Crystal & Symmetry & Functional & Density of states within about 0.2 eV of the Fermi level [states/eV per atom] \\
\hline
Mg5CuIn & P4/mmm & rSCAN & 0.300 \\